DFT results

ZrMoC2 (R-3m, no. 166)
functional: r²SCAN
compression modulus: 289 GPa

C5H9N9O2S (P-1)
functional: HSE
theoretical Eg (direct): 4.01 eV
theoretical energy gap including spin-orbit interaction: 3.69 eV